First-principles data

crystal	symmetry	system	theory	remark	result	measured
tetragonal Sc$_{2}$SiO$_{5}$	No. 141	-	r²SCAN shifted to the HSE06 gap	-	refractive index at 589 nm (across c) 1.85; refractive index at 589 nm (along c) 1.79	Sc2SiO5 (monoclinic C2/c): refractive index = 1.86 (single crystal, greatest principal value), refractive index = 1.84 (single crystal, middle principal value)
tetragonal Co$_{2}$CuGa$_{3}$	No. 123	-	DFT-r2SCAN	-	shear modulus 66.6 GPa; Young's modulus 176 GPa; Poisson ratio 0.32; density 8.90 g/cm³; hydrostatic bulk modulus 161 GPa; universal anisotropy index 1.1	-
rhombohedral Al$_{4}$P$_{2}$AsSb	No. 160	(0001) in-plane biaxial strain of +3%	DFT-r2SCAN	without LO-TO splitting	highest zone-center phonon frequency 432 cm⁻¹	-
orthorhombic Cu$_{3}$Ge	-	-1.5% strain applied along the [001] axis	DFT-PBEsol	without LO-TO splitting	highest zone-center phonon frequency 243 cm⁻¹	-
tetragonal BaCrS$_{2}$	No. 129	(001) in-plane biaxial strain of -3%	DFT-r2SCAN	-	density of states within about 0.2 eV of the Fermi level 0.096 states/eV per atom; spin polarisation near the Fermi level 99.99 %; largest spin moment on one atom 3.268 μB	-
orthorhombic Ba$_{2}$ZnBi$_{3}$	No. 25	-	r²SCAN+rVV10	-	absorption of a small sphere in water (400 to 700 nm) 13 μm²/μm³; absorption of a small sphere in water (700 to 1350 nm) 4.1 μm²/μm³	-
cubic CaAcZnGa	No. 216	-	DFT-r2SCAN	-	plasma frequency 3.77 eV; rms Fermi velocity 6.44 ×10⁵ m/s; resistivity times mean free path 24.1 ×10⁻¹⁶ Ω m²	-
hexagonal perovskite Ba$_{5}$Nb$_{4}$O$_{15}$	-	Nb 3d core level, reference: niobium, in space group 229	DFT-r2SCAN	-	binding energy from the valence band top 204.45 eV; binding energy shift 2.15 eV; initial state part of the shift 0.31 eV; screening part of the shift 1.84 eV	-
cubic Ba$_{2}$PtZrO$_{6}$	No. 225	-	DFT-r2SCAN	-	highest polar longitudinal frequency 719 cm-1	-
Mn6AlGe	C2/m	-	DFT-r2SCAN	-	density 6.33 g/cm³; energy above competing phases 5 meV/atom; cohesive energy 3.52 eV/atom; states at Fermi level 0.64 per eV per atom	-
triclinic NaAg$_{3}$C$_{4}$N$_{4}$S$_{4}$	No. 1	-	PET-OMAD-S (machine-learned potential)	-	lowest optical phonon at the zone centre (negative if imaginary) 28.77 cm⁻¹	-
monoclinic Rb$_{3}$KCe$_{2}$Se$_{6}$	No. 12	-	r²SCAN+rVV10 shifted to the HSE06 gap	-	refractive index at 589 nm (at 11° from c) 2.49; refractive index at 589 nm (along b) 2.91; refractive index at 589 nm (at 27° from a) 3.16	-
triclinic C$_{18}$H$_{14}$BrN	No. 1	-	r²SCAN+rVV10	-	electron mass (at 4° from [1−11]) 3.4 m_e; electron mass (at 28° from the normal to the bc plane) 25 m_e	-
Na2TlMoF6	P21/c	-	r²SCAN+U	-	mean electron effective mass 0.91 electron masses	-
tetragonal HfAgSn$_{2}$	No. 139	-	DFT-r2SCAN	-	density 10.13 g/cm³; energy above competing phases 111 meV/atom; cohesive energy 4.03 eV/atom; states at Fermi level 0.42 per eV per atom	-
rhombohedral KMg$_{2}$Cd$_{2}$Sb$_{3}$	No. 166	-	DFT-r2SCAN	-	volume 30.7 Å³ per atom	-
tetragonal CsRbPdCuCl$_{6}$	No. 119	-	DFT-HSE06	-	volume 26.2 Å³ per atom	-
Zr2FeNiIr2Al2	P-4m2	-	DFT-r2SCAN	-	field gradient Vzz (Al) 0.25 ×10²¹ V/m²; field gradient's asymmetry (Al) 0.87; quadrupole coupling size (Al) 0.886 MHz; highest NQR line (Al) 0.239 MHz	-
tetragonal ThVO$_{4}$	No. 88	-	DFT-HSE06	-	formation energy -3.28 eV per atom	-
orthorhombic BaPdZn$_{2}$	No. 63	-	DFT-r2SCAN	-	states at the Fermi level 0.45 per eV per atom	-
wurtzite-stannite Cu$_{2}$CdSiS$_{4}$	-	Cd$_{\mathrm{Cu}}$ defect, growth conditions giving the lowest defect formation energy	r²SCAN with HSE06 band edges	further charges may be stable	formation energy with Fermi level at valence band top (charge +1) -0.42 eV; formation energy with Fermi level at valence band top (charge 0) 1.88 eV; formation energy with Fermi level at valence band top (charge -1) 4.34 eV	-
tetragonal NbNi$_{9}$In$_{2}$	No. 123	-	DFT-r2SCAN	-	Curie temperature 38 K; mean field temperature 59 K; Curie Weiss temperature 56 K; magnon bandwidth 269 meV	-
orthorhombic ZnSO$_{4}$	No. 63	-	DFT-r2SCAN	-	shear modulus 44.4 GPa; Young's modulus 112 GPa; Poisson ratio 0.26; density 4.03 g/cm³; hydrostatic bulk modulus 74.3 GPa; universal anisotropy index 0.32	ZnSO4 (Pnma): density = 3.8 g/cm³
V2SiO6	C2	-	r²SCAN+U	-	volume 12.3 Å³ per atom	-